Computed values

Rb2BaSn2Te4 (C2/m), Mössbauer signal from 119Sn nuclei by r²SCAN+rVV10 -> isomer shift (IS) at the Sn site relative to CaSnO3 or SnO2 2.92 mm/s, quadrupole splitting (QS) at the Sn site 0.71 mm/s, main component Vzz of the EFG tensor at Sn -8.44 ×10²¹ V/m², asymmetry parameter of the electric field gradient at Sn 0.29